DFT results

LaZrNi<sub>2</sub> (P4/mmm, #123) / r2SCAN / Zr quadrupolar coupling magnitude: 36.5 MHz / highest-frequency Zr NQR line: 10.9 MHz / electric field gradient V<sub>zz</sub> at Ni: -3.73 ×10²¹ V/m² / Ni quadrupolar asymmetry parameter η<sub>Q</sub>: 0.00 / Ni quadrupolar coupling magnitude: 14.6 MHz / highest-frequency Ni NQR line: 7.30 MHz
TaSi<sub>2</sub>(0001) [P6<sub>4</sub>22] deposited on RuS<sub>2</sub>(100) [Pa-3] / r²SCAN+rVV10 / shortest distance across the interface: 2.22 angstrom / interface dipole barrier: -0.24 eV
Ca2Au3Al4Ge (P-4m2) / r2SCAN / imaginary dielectric function ε<sub>2</sub> (interband only) at 3 eV: 11 / imaginary dielectric function ε<sub>2</sub> (interband only) at 5 eV: 5.1
La2PdPtSb2 (P3m1) / r²SCAN+rVV10 / number of electrons in occupied 5d states per La atom: 2.0 / lanthanum 5d band centre (filled states only, Fermi level at zero): -3.06 eV / number of electrons in occupied 4f states per La atom: 0.2 / lanthanum 4f band centre (filled states only, Fermi level at zero): -2.18 eV / number of electrons in occupied 4d states per Pd atom: 9.3 / palladium 4d band centre (filled states only, Fermi level at zero): -3.44 eV
FrBa2F5 (I4/mmm) / DD-r²SCANH / computed energy band gap: 10.46 eV
YRh<sub>3</sub>Si<sub>2</sub> (P6/mmm, #191) / r2SCAN / G: 110 GPa / Young's modulus: 277 GPa / lateral contraction ratio ν: 0.26 / theoretical density: 7.92 g/cc / inverse volume compressibility: 189 GPa / A<sub>U</sub>: 0.08
MgIrZnSi (P-3m1, #164) / r2SCAN / Ir–Si nearest-neighbor distance: 2.37 angstrom / nearest-neighbour Zn–Zn distance: 2.65 angstrom / Mg–Ir nearest-neighbor distance: 2.77 angstrom
ScIr<sub>3</sub>B<sub>4</sub> (P6<sub>3</sub>/m, #176), electrons as charge carriers / r²SCAN+SOC (remark: The undoped crystal's own electrons and holes change the coefficient by 10 μV/K or more up to 10²¹ per cm³ at 300 K, up to 10²¹ at 600 K and up to 10²¹ at 900 K, and the second set's often at heavier doping and lower temperature too. Those values, of which some even have their sign reversed, hang on the overlap, and on giving electrons and holes the same relaxation time. r2SCAN can close a real gap. HSE06 gives these bands no gap) / Seebeck coefficient α for a doping density of 1e+18/cm³ at 300 K: 27 μV K⁻¹ / Seebeck coefficient α for a doping density of 1e+19/cm³ at 300 K: 27 μV K⁻¹ / Seebeck coefficient α for a doping density of 1e+20/cm³ at 300 K: 28 μV K⁻¹ / Seebeck coefficient α for a doping density of 1e+21/cm³ at 300 K: -12 μV K⁻¹
beta-GeSe<sub>2</sub>, germanium vacancy defect, 4e site at (0.17, 0.15, 0.28), most favorable growth conditions for the defect / r²SCAN+rVV10 with HSE06 band edges (remark: further charges may be stable) / formation energy at the VBM for charge state +2: 0.62 eV / formation energy at the VBM for charge state +1: 0.73 eV / formation energy at the VBM for charge state 0: 0.89 eV / formation energy at the VBM for charge state -1: 3.02 eV / formation energy at the VBM for charge state -2: 4.73 eV / formation energy at the VBM for charge state -3: 7.86 eV
BaCaAuN (Cmcm) / r2SCAN / electron density-of-states effective mass: 0.84 m_0 / effective density of states at the conduction band edge at 300 K: 1.9e+19 cm^-3 / energy offset of the second conduction band from the first: 0.91 eV / hole effective mass: 0.46 m_0 / hole density-of-states effective mass: 0.81 m_0 / VB effective density of states at 300 K: 1.8e+19 cm^-3
Bi<sub>2</sub>Cu<sub>2</sub>ScO<sub>4</sub>Te<sub>2</sub> (I4/mmm, #139) / r²SCAN+rVV10 / ρλ along the worst axis: 489 ×10⁻¹⁶ Ω m²
CaRh<sub>2</sub>GaSi (I4mm, #107) / PBEsol / formation enthalpy: -0.87 eV/atom
Hg2GeSiAs4 (I-4), Al on Si's site, in the growth that favours it most / r²SCAN+rVV10 with HSE06 band edges / formation energy ΔE<sub>f</sub> with the Fermi level at the center of the bandgap: 0.49 eV
Li<sub>2</sub>Ag(CO<sub>3</sub>)<sub>2</sub> (P-1, #2) / r2SCAN / energy above the hull (EAH): 9 meV per atom / atomisation energy per atom: 5.00 eV/atom / theoretical density: 3.39 g/cc
Ca<sub>2</sub>ZnCd<sub>3</sub>Ga<sub>2</sub>Al<sub>2</sub> (C2, #5), applied [001]–[010] shear of +0.75% / r2SCAN / min. optical phonon freq. at Γ (imag. as negative): 53.40 cm-1
ZrO<sub>2</sub> with a crystalline TiZrC<sub>2</sub> metal gate / r2SCAN (remark: a learned potential made the glass; this method failed its lab check) / Φ<sub>m</sub>,eff: 4.570 eV